Simulation summary

| Compound | Space group | Functional | Remark | Result |
|---|---|---|---|---|
| MnTl3Cl5 | I4/mcm, no. 140 | HISS | other calculations of this phase find no net moment | total magnetic moment 5.00 μB per formula unit |
| SmAg2In | I4/mmm | HISS | - | total spin moment 0.00 μB/formula unit |